First-principles data

1. Ca2BN2Br [No. 166]: DFT-r2SCAN avg. Bader charge (Ca) 1.55 e, avg. Bader charge (B) 2.13 e, avg. Bader charge (N) -2.21 e, avg. Bader charge (Br) -0.82 e
2. bismuth copper manganese selenide Bi2CuMnSe5 [No. 36]: r2SCAN+rVV10 avg. Bader charge (Bi) 1.10 e, avg. Bader charge (Cu) 0.42 e, avg. Bader charge (Mn) 1.17 e, avg. Bader charge (Se) -0.76 e
3. Co3V(PO4)4 [No. 6]: r2SCAN+U avg. Bader charge (Co) 1.72 e, avg. Bader charge (V) 2.28 e, avg. Bader charge (P) 3.87 e, avg. Bader charge (O) -1.43 e
4. Zr2At3Cl3 [Amm2]: r2SCAN+rVV10 avg. Bader charge (Zr) 1.76 e, avg. Bader charge (At) -0.48 e, avg. Bader charge (Cl) -0.70 e
5. sodium strontium indium iodide NaSr2InI6 [No. 146]: r2SCAN+rVV10 avg. Bader charge (Na) 0.87 e, avg. Bader charge (Sr) 1.55 e, avg. Bader charge (In) 0.64 e, avg. Bader charge (I) -0.77 e
6. YPd2Sn2 [I4/mmm]: DFT-r2SCAN avg. Bader charge (Y) 1.75 e, avg. Bader charge (Pd) -0.79 e, avg. Bader charge (Sn) -0.08 e
7. CuZrSnS4 [Imma]: DFT-r2SCAN avg. Bader charge (Cu) 0.62 e, avg. Bader charge (Zr) 2.12 e, avg. Bader charge (Sn) 1.41 e, avg. Bader charge (S) -1.04 e
8. La2Pd3PtGa2 [P3m1]: DFT-r2SCAN avg. Bader charge (La) 1.58 e, avg. Bader charge (Pd) -0.81 e, avg. Bader charge (Pt) -1.28 e, avg. Bader charge (Ga) 0.27 e
9. Sc-Ni-Sn compound ScNi2Sn3 [No. 139]: DFT-r2SCAN avg. Bader charge (Sc) 1.59 e, avg. Bader charge (Ni) -0.68 e, avg. Bader charge (Sn) -0.08 e
10. Zr-Rh-Au compound Zr6Rh5Au [No. 71]: DFT-r2SCAN avg. Bader charge (Zr) 1.58 e, avg. Bader charge (Rh) -1.58 e, avg. Bader charge (Au) -1.62 e
11. dysprosium cobalt silicide DyCo2Si2 [No. 139]: DFT-r2SCAN avg. Bader charge (Dy) 1.61 e, avg. Bader charge (Co) -0.64 e, avg. Bader charge (Si) -0.17 e
12. cesium zirconium fluoride Cs2ZrF6 [No. 164]: DFT-r2SCAN avg. Bader charge (Cs) 0.94 e, avg. Bader charge (Zr) 2.85 e, avg. Bader charge (F) -0.79 e
13. Bi3O4F [No. 5]: DFT-r2SCAN avg. Bader charge (Bi) 1.93 e, avg. Bader charge (O) -1.24 e, avg. Bader charge (F) -0.85 e
14. Sr-Au-Ga compound SrAu6Ga [No. 166]: DFT-r2SCAN avg. Bader charge (Sr) 1.54 e, avg. Bader charge (Au) -0.39 e, avg. Bader charge (Ga) 0.82 e
15. Sc-Al compound ScAl3 [No. 139]: DFT-r2SCAN avg. Bader charge (Sc) 1.29 e, avg. Bader charge (Al) -0.43 e
16. Ni-Cu-Zn compound Ni5Cu2Zn [No. 139]: DFT-r2SCAN avg. Bader charge (Ni) -0.07 e, avg. Bader charge (Cu) 0.02 e, avg. Bader charge (Zn) 0.32 e